Computed values

formula & symmetry & case & lab value & functional & result \\
\hline
stannite CuZn$_{2}$GaSe$_{4}$ & - & - & - & HSE06 & computed least direct gap 1.80 eV; computed band gap with spin-orbit coupling 1.76 eV \\
HP-clinoenstatite MgSiO$_{3}$ & - & - & MgSiO3 (enstatite, Pbca): band gap = 8.8 eV (300 K, normal-incidence specular reflectance) & r2SCAN & computed least direct gap 5.71 eV \\
Ba$_{3}$BiN$_{2}$ & Cmcm & - & - & HSE06 & computed least direct gap 1.10 eV; computed band gap with spin-orbit coupling 1.04 eV \\
LiSrCrF$_{6}$ & P312 & - & - & HSE06 & computed least direct gap 6.01 eV \\
Ba$_{2}$PtH$_{2}$ & Pnma & spin-unpolarized & - & r2SCAN & computed least direct gap 1.92 eV \\
SrGe(BO3)2 & R-3 & - & - & HSE06 & computed least direct gap 6.84 eV; computed band gap with spin-orbit coupling 6.50 eV \\
Al$_{2}$HfO$_{5}$ & Cmcm & - & - & HSE06 & computed least direct gap 6.82 eV; computed band gap with spin-orbit coupling 6.82 eV \\
YAg5Cl8 & I-4 & - & - & HSE06 & computed least direct gap 3.56 eV; computed band gap with spin-orbit coupling 3.28 eV \\